Calculated properties

At the r2SCAN level, Mg$_3$TiPd$_{12}$ [#123] shows a wavelength of the reflectance dip of 450 nm and a reflectance at the dip of 57 %.
According to r2SCAN, Mg$_6$RhPd [#139] has a wavelength of the reflectance dip of 600 nm and a reflectance at the dip of 61 %.
According to r2SCAN, Sr$_3$RhTi$_2$O$_9$ [#164] has a wavelength of the reflectance dip of 410 nm and a reflectance at the dip of 21 %.
At the r2SCAN level, Mg$_6$Ir$_2$Zn [#136] shows a wavelength of the reflectance dip of 410 nm and a reflectance at the dip of 50 %.
According to r2SCAN, Zr$_2$VRh [#123] has a wavelength of the reflectance dip of 430 nm and a reflectance at the dip of 45 %.
According to r2SCAN, MgTiPt$_4$Zn$_2$ [#123] has a wavelength of the reflectance dip of 550 nm and a reflectance at the dip of 49 %.
At the r2SCAN level, Hf3ZrN [Pm-3m] shows a wavelength of the reflectance dip of 460 nm and a reflectance at the dip of 47 %.
At the r2SCAN level, cubic Ca3AuN [#221] shows a wavelength of the reflectance dip of 580 nm and a reflectance at the dip of 10 %.